First-principles data

| compound | symmetry | system | functional | result |
|---|---|---|---|---|
| NaTl₃Br₄ | Cmmm | uniaxial [010] strain of +3%, laterally clamped | r²SCAN | lowest optical phonon at the zone centre (negative if imaginary) 17.35 cm⁻¹; mean electronic relative permittivity 4.012; long-wavelength refractive index (mean over directions) 2.003 |
| TaVWMo | F4̄3m | - | r²SCAN | electrons per atom (filled shells, Mo 4d) 5.3; band centre from the Fermi level (filled shells, Mo 4d) -2.30 eV |